First-principles data

Cu2SiSe2S (Cmc21)
functional: r2SCAN+rVV10, at 300 K with vibrations
vibrationally corrected r²SCAN volume at 300 K: 19.45 Å3/atom

V2GaC (P63/mmc)
functional: r2SCAN, at 300 K with vibrations
vibrationally corrected r²SCAN volume at 300 K: 11.89 Å3/atom